First-principles data

compound; symmetry; functional; remark; result; observed
Sr3UO6; P21/c; DFT (r2SCAN); -; spontaneous polarization 0.0 μC/cm2; -
dysprosium silver selenide DyAgSe2; I41md, no. 109; DFT (r2SCAN); 4f levels left out; "spontaneous polarization 10.5 μC/cm2; ferroelectric switching barrier (upper bound) 2.8 meV atom⁻¹; polar double-well depth (upper bound) 2.8 meV atom⁻¹; upper bound on the ideal switching field 2.7 MV/cm; E_nonpolar − E_polar 2.8 meV atom⁻¹"; -
ferroelectric LiNbO3; R3c; DFT (r2SCAN); -; "spontaneous polarization 83.5 μC/cm2; ferroelectric switching barrier (upper bound) 32.5 meV atom⁻¹; polar double-well depth (upper bound) 32.5 meV atom⁻¹; upper bound on the ideal switching field 9.1 MV/cm; E_nonpolar − E_polar 32.5 meV atom⁻¹"; spontaneous polarisation 71 μC/cm²
SbO2; Pna21; DFT (r2SCAN); -; "spontaneous polarization 5.8 μC/cm2; ferroelectric switching barrier (upper bound) 3.1 meV atom⁻¹; polar double-well depth (upper bound) 3.1 meV atom⁻¹; upper bound on the ideal switching field 10.4 MV/cm; E_nonpolar − E_polar 3.1 meV atom⁻¹"; -
AsSbSr2Zn; Cmc21, no. 36; r2SCAN+rVV10; -; "spontaneous polarization 31.5 μC/cm2; ferroelectric switching barrier (upper bound) 59.5 meV atom⁻¹; polar double-well depth (upper bound) 46.1 meV atom⁻¹; upper bound on the ideal switching field 31.8 MV/cm; E_nonpolar − E_polar 46.1 meV atom⁻¹"; -
C2N2O2Sr; R3c, no. 161; DFT (r2SCAN); -; "spontaneous polarization 5.2 μC/cm2; ferroelectric switching barrier (upper bound) 26.3 meV atom⁻¹; polar double-well depth (upper bound) 16.4 meV atom⁻¹; upper bound on the ideal switching field 244 MV/cm; E_nonpolar − E_polar 16.4 meV atom⁻¹"; -
AgF11Te2; Ima2, no. 46; DFT (r2SCAN); -; "spontaneous polarization 21.9 μC/cm2; ferroelectric switching barrier (upper bound) 67.8 meV atom⁻¹; polar double-well depth (upper bound) 67.8 meV atom⁻¹; E_nonpolar − E_polar 67.8 meV atom⁻¹"; -